Calculated properties

According to r²SCAN, harmonic, ThCu2As2 [No. 62] has a top of the phonon spectrum by r2SCAN of 248 cm⁻¹, a lowest frequency by r2SCAN among the waves that double the primitive cell (negative if imaginary) of 26 cm⁻¹ and a ratio of the lowest phonon gap's upper edge to its lower (1 if there is no gap) by r2SCAN of 1.06.